Crystal  Space group  Functional  Result
Ni10HgAu  C2/m, no. 12  PBEsol  conventional cell volume (Z = 2) 280.1 Å³; volume per atom 11.67 Å³
delta-NbNi3  -  PBEsol  conventional cell volume 95.00 Å³; number of formula units Z 2